Computed values

Crystal  Symmetry  Method  Remark  Magnetic moment [μB/formula unit]
C18H12CuN6S4  P-1, #2  r2SCAN+rVV10  -  1.00
NaZr6AlBi  P4/nmm  r2SCAN meta-GGA  -  0.00
MnGaF5  C2/c, #15  r2SCAN+rVV10  -  0.00
Zr2CrB2  P4/mbm, #127  PW91  not the ground state  1.10
GeMnSe4  C2/m, #12  r2SCAN meta-GGA  another spin order may be lower  2.84
Tl2CuRhBr6  Fm-3m, #225  r2SCAN+rVV10  -  0.00
Ir2MnGa  Fm-3m  r2SCAN meta-GGA  -  0.00
UCo2Ga2  I4/mmm  r2SCAN meta-GGA  -  1.39